First-principles data

DFT (r2SCAN) run on LaPt3B (space group P4mm) finished: E_form = -0.98 eV atom⁻¹
DFT (r2SCAN) run on BeMgSiO₄ (space group Pnma) finished: E_form = -2.96 eV atom⁻¹
PBE0 run on CsSbS₂ (space group P2₁/c) finished: E_form = -0.81 eV atom⁻¹
DFT (r2SCAN) run on Mg2Be3CN2 (space group P63/mmc) finished: E_form = -0.71 eV atom⁻¹
rev-vdW-DF2 run on RhCsKRbH₆ (space group P3m1) finished: E_form = -0.29 eV atom⁻¹
DFT (PBEsol) run on Ni2Cu2Zn (space group R-3m) finished: E_form = 0.00 eV atom⁻¹
DFT (r2SCAN) run on VMgRbO₄ (space group F4̄3m) finished: E_form = -2.63 eV atom⁻¹
hybrid DFT (HSE06) run on CdK₂Cl₂Br₂ (space group I4/mmm) finished: E_form = -1.64 eV atom⁻¹
DFT (r2SCAN) run on La₂B₂C₃ (space group C2/m), no spin finished: E_form = -0.41 eV atom⁻¹
SevenNet-l3i5 (machine-learned potential) run on Mg3ZnSn2O8 (space group R-3m) finished: E_form = -2.03 eV atom⁻¹
DFT (r2SCAN) run on In₃AlZn₄La₄ (space group Pm) finished: E_form = -0.54 eV atom⁻¹
DFT (r2SCAN) run on NbON (niobium oxynitride) (space group C2/m) finished: E_form = -1.93 eV atom⁻¹